r2SCAN+D3(BJ) predicts that HfZr2Se3S3 (space group #8) has a unit cell volume (Z = 2) of 433.1 Å³ and a volume per atom of 24.06 Å³. r2SCAN predicts that HoCuS2 (space group #62) has a unit cell volume of 325.9 Å³ and a number of formula units Z of 4. PBEsol predicts that Cs2SiF6 (space group #225) has a volume of the unit cell (36 atoms) of 687.2 Å³. MACE-MPA-0 (machine-learned potential) predicts that RbTlBi2O4 (space group #5) has a cell volume of 379.1 Å³ and a number of formula units Z of 2. PBEsol gives Sc2Te3 (space group Immm) a cell volume of 288.4 Å³ and a number of atoms in the cell of 10. r2SCAN+rVV10 predicts that C11H12ClNO4S (space group P-1) has a volume of the conventional unit cell of 574.8 Å³ and a number of atoms in the cell of 60. r2SCAN gives Nb3Mo3Si2 (space group #155) a cell volume V (hexagonal axes) of 371.8 Å³ and a number of formula units Z of 3. MACE-MPA-0 (machine-learned potential) gives ZrSi2GeO8 (space group #2) a unit cell volume (12 atoms) of 114.9 Å³ and a volume per atom of 9.577 Å³. vdW-DF3-opt2 predicts that RbInO (space group C2/m) has a unit cell volume of 295.1 Å³ and a number of atoms in the cell of 12. SevenNet-0 (machine-learned potential) gives CaNaO2 (space group #123) a unit cell volume of 55.87 Å³, a number of atoms in the cell of 4 and a volume per atom of 13.97 Å³. r2SCAN gives Mg2CdB2 (space group R-3m) a cell volume V (hexagonal axes) of 422.4 Å³ and a number of atoms in the cell of 30. MACE-MPA-0 (machine-learned potential) predicts that Pt3Zn2 (space group #166) has a unit cell volume (hexagonal axes) of 224.3 Å³ and a number of formula units Z of 3. PET-MAD-S 1.6+D3(BJ) (machine-learned potential) predicts that CaNbVO6 (space group Cm) (remark: doubtful: the cells may differ in a second way, such as a distortion that only some of them made, so their differences needn't come from the stated change) has a unit cell volume of 230.1 Å³ and a number of atoms in the cell of 18. SG4 gives CoGe2 (space group #140) a unit cell volume (Z = 4) of 161.8 Å³. r2SCAN+U gives PtWO4 (space group #65) a volume of the unit cell of 176.9 Å³, a number of atoms in the cell of 12 and a volume per atom of 14.74 Å³. r2SCAN predicts that Ga5N2As2Sb (space group R3m) has a unit cell volume (hexagonal axes, 30 atoms) of 572.7 Å³.